Computed values

[HSE06] AlIn2Ga3As2Sb4 [C222, No. 21]: volume of the conventional unit cell = 553.5 Å³, number of atoms in the cell = 24
[PBE] TeSeO6 [P21/c, No. 14]: volume of the conventional unit cell = 181.7 Å³, number of formula units Z = 2
[r²SCAN+D4] 2H-MoS2 [P63/mmc]: volume of the conventional unit cell = 109.0 Å³, number of formula units Z = 2
[r²SCAN] TiAl2 [I4/mmm, No. 139]: volume of the conventional unit cell (6 atoms) = 95.76 Å³